First-principles data

| Formula | Method | Remark | Result |
|---|---|---|---|
| ZrAl$_3$(001) [I4/mmm] on a CdS(110) [F$\bar{4}$3m] substrate | r²SCAN+rVV10 | this method failed a lab check: work of separation | work of separation 1.29 J/m² |
| LaB$_6$(111) [Pm$\bar{3}$m] on a MoN(11$\bar{2}$0) [P6$_3$mc] substrate | r²SCAN+rVV10 | - | work of separation 2.73 J/m²; shortest distance across 1.53 Å; contact potential -0.172 eV |
| PbClF(001) [P4/nmm] on a MgB$_7$(010) [Imma] substrate | r²SCAN+rVV10 | - | work of separation 0.968 J/m²; shortest distance across 1.90 Å; interface dipole 0.850 eV |
| NbN(10$\bar{1}$0) [P$\bar{6}$m2] on a SnF$_4$(001) [I4/mmm] substrate | r²SCAN+rVV10 | this method failed a lab check: work of separation | work of separation 0.37 J/m² |
| Cr$_2$AlC(0001) [P6$_3$/mmc] on a CeO$_2$(111) [Fm$\bar{3}$m] substrate | r²SCAN+rVV10 | this method failed a lab check: work of separation | work of separation 2.83 J/m² |
| Cr(110) [Im$\bar{3}$m] on a FeNi$_3$(110) [Pm$\bar{3}$m] substrate | r²SCAN+rVV10 | - | work of separation 4.53 J/m²; shortest distance across 2.37 Å; contact potential 0.59 eV |
| ErNiSb(110) [F$\bar{4}$3m] on a ZnSiAs$_2$(110) [I$\bar{4}$2d] substrate | r²SCAN+rVV10 | - | work of separation 1.49 J/m²; shortest distance across 2.20 Å; interface dipole -1.09 eV |
| Ni$_5$Ge$_3$(001) [C2] on a WS$_2$(0001) [P6$_3$/mmc] substrate | r²SCAN+rVV10 | this method failed a lab check: work of separation | work of separation 0.94 J/m² |
| I4/mmm In(001) on Pnma Ni2Si(001) | r²SCAN+rVV10 | - | work of separation 2.40 J/m²; shortest distance across 2.53 Å; contact potential -0.652 eV |
| YPd$_3$(111) [Pm$\bar{3}$m] on a ScAl$_3$C$_3$(0001) [P6$_3$/mmc] substrate | r²SCAN+rVV10 | this method failed a lab check: work of separation | work of separation 1.97 J/m² |
| InP(110) [F$\bar{4}$3m] on an InAs(110) [F$\bar{4}$3m] substrate, lattice match 2 | r²SCAN+rVV10 | - | work of separation 0.87 J/m²; shortest distance across 2.36 Å; interface dipole 0.11 eV |
| GaN(110) [F$\bar{4}$3m] on a Xe(110) [Fm$\bar{3}$m] substrate | r²SCAN+rVV10 | - | work of separation 0.222 J/m²; shortest distance across 3.20 Å; interface dipole 0.784 eV |
| Zn(0001) on top of TiAl-terminated Ti$_3$AlC(001) (antiperovskite structure) | r²SCAN+rVV10 | this method failed its lab check | work of separation 2.10 J/m²; work of adhesion (at most twice the metal's surface energy) 1.15 J/m²; contact angle 0 degrees |
| CsF(100) [Fm$\bar{3}$m] on a BaSe$_3$(100) [P$\bar{4}$2$_1$m] substrate | r²SCAN+rVV10 | - | work of separation 0.163 J/m²; shortest distance across 3.18 Å; interface dipole -0.159 eV |
| Ag(111) on top of PbWO$_4$(101) (scheelite structure) | r²SCAN+rVV10 | this method failed a lab check: a work of adhesion's change between two substrates | work of separation 0.54 J/m²; work of adhesion (at most twice the metal's surface energy) 0.54 J/m²; contact angle 125 degrees |
| WB$_2$(10$\bar{1}$2) [P6$_3$/mmc] on a WN(10$\bar{1}$0) [P$\bar{6}$m2] substrate | r²SCAN+rVV10 | - | work of separation 2.08 J/m²; shortest distance across 2.10 Å; contact potential -0.302 eV |
| Cr(110) on top of ZrSiO$_4$(101) (zircon structure) | r²SCAN+rVV10 | this method failed a lab check: a work of adhesion's change between two substrates | work of separation 1.47 J/m²; work of adhesion (at most twice the metal's surface energy) 1.47 J/m²; contact angle 122 degrees |
| bilayer AcAgP$_2$Se$_6$ | r²SCAN+rVV10 | this method failed a lab check: work of separation | work of separation 0.270 J/m² |
| Al(111) on Si-ended La2SiO5(010) (X1 oxyorthosilicate structure) | r²SCAN+rVV10 | this method failed its lab check | work of separation 0.83 J/m²; work of adhesion (at most twice the metal's surface energy) 0.83 J/m²; contact angle 101 degrees |
| Co(0001) on top of WO$_3$(001) (monoclinic tungsten trioxide structure) | r²SCAN+rVV10 | this method failed a lab check: a work of adhesion's change between two substrates | work of separation 1.01 J/m²; work of adhesion (at most twice the metal's surface energy) 1.01 J/m²; contact angle 127 degrees |
| Fe$_3$Al$_2$Si$_4$(010) [Cmcm] on a Sr$_3$GeO(100) [Pnma] substrate | r²SCAN+rVV10 | this method failed a lab check: work of separation | work of separation 1.41 J/m² |
| Cr$_3$C$_2$(101) [Pnma] on a Cr$_2$AlC(10$\bar{1}$0) [P6$_3$/mmc] substrate | r²SCAN+rVV10 | - | work of separation 4.38 J/m²; shortest distance across 1.88 Å; contact potential 0.02 eV |
| Ni$_3$S$_2$(10$\bar{1}$1) [R32] on a Ni(100) [Fm$\bar{3}$m] substrate | r²SCAN+rVV10 | - | work of separation 2.87 J/m²; shortest distance across 2.16 Å; contact potential -0.282 eV |
| CaP(10$\bar{1}$0) [P$\bar{6}$2m] on a HfPdSn(110) [F$\bar{4}$3m] substrate | r²SCAN+rVV10 | - | work of separation 2.18 J/m²; shortest distance across 2.44 Å; interface dipole -1.85 eV |
| LiBr(110) [Fm$\bar{3}$m] on a Rb$_2$PtS$_2$(013) [Immm] substrate | r²SCAN+rVV10 | - | work of separation 0.609 J/m²; shortest distance across 2.26 Å; interface dipole 2.22 eV |
| Ca(100) [Fm$\bar{3}$m] on a Pb(100) [Fm$\bar{3}$m] substrate | r²SCAN+rVV10 | - | work of separation 1.43 J/m²; shortest distance across 3.27 Å; contact potential -1.08 eV |
| Rh(100) [Fm$\bar{3}$m] on a HfO$_2$(10$\bar{1}$) [P2$_1$/c] substrate | r²SCAN+rVV10 | this method failed a lab check: work of separation | work of separation 1.64 J/m² |
| Ga$_2$AsP(001) [P$\bar{4}$m2] [zincblende (100)] on an Ag$_2$ZnSnS$_4$(001) [I$\bar{4}$2m] substrate | r²SCAN+rVV10 | - | work of separation 1.39 J/m²; shortest distance across 2.39 Å; interface dipole 0.657 eV |
| Ta(110) on CaO(001) (rock salt structure) | r²SCAN+rVV10 | this method failed a lab check: a work of adhesion's change between two substrates | work of separation 1.27 J/m²; work of adhesion (at most twice the metal's surface energy) 1.27 J/m²; contact angle 124 degrees |
| HfO$_2$(001) [P4$_2$/nmc] on an AlF$_3$(01$\bar{1}$2) [R$\bar{3}$c] substrate | r²SCAN+rVV10 | - | work of separation 1.56 J/m²; shortest distance across 1.85 Å; interface dipole -1.47 eV |
| Co(0001) on top of YTaO$_4$(010) (M′-fergusonite structure) | r²SCAN+rVV10 | this method failed a lab check: a work of adhesion's change between two substrates | work of separation 0.86 J/m²; work of adhesion (at most twice the metal's surface energy) 0.86 J/m²; contact angle 131 degrees |
| Al$_3$Sc(111) on top of Al$_2$O$_3$(0001) (corundum structure) | r²SCAN+rVV10 | this method failed a lab check: a work of adhesion's change between two substrates | work of separation 1.14 J/m²; work of adhesion (at most twice the metal's surface energy) 1.14 J/m²; contact angle 104 degrees |